Computed values

r2SCAN with HSE06 band edges run on ZnP4 (space group P41212, #92), N incorporated on the P sublattice (NP), 8b position, fractional coordinates 0.01, 0.9, 0.13, optimal growth conditions for forming the defect (remark: further charges may be stable) finished: formation energy ΔE_f with the Fermi level at the center of the bandgap = 1.31 eV
r2SCAN with HSE06 band edges run on AgCuCdSiS4 (space group I-4), Ag on Cd's site, in the growth that favours it most finished: formation energy ΔE_f with the Fermi level at the center of the bandgap = 0.02 eV
r2SCAN with HSE06 band edges run on orthorhombic perovskite YLaO3, Dy incorporated on the La sublattice (DyLa), in the growth limit that most favours this defect (remark: further charges may be stable) finished: formation energy ΔE_f with the Fermi level at the center of the bandgap = 0.59 eV
r2SCAN with HSE06 band edges run on ZnCu2SiSe2S2 (space group C2, #5), Cu vacancy (VCu), in the growth limit that most favours this defect finished: formation energy ΔE_f with the Fermi level at the center of the bandgap = 0.04 eV
r2SCAN with HSE06 band edges run on BiNbO4 (space group P-1), Bi vacancy, site 2i at 0.22 0.17 0.13, in the growth that favours it most (remark: further charges may be stable) finished: formation energy ΔE_f with the Fermi level at the center of the bandgap = 1.25 eV
r2SCAN+rVV10 with HSE06 band edges run on 2H-MoSeS (space group P63mc), Se on S's site, in the growth that favours it most finished: formation energy ΔE_f with the Fermi level at the center of the bandgap = -0.03 eV
r2SCAN with HSE06 band edges run on Ca7LiGe3H3 (space group Pnma, #62), H interstitial (H_{i}), in the growth limit that most favours this defect finished: formation energy ΔE_f with the Fermi level at the center of the bandgap = 0.52 eV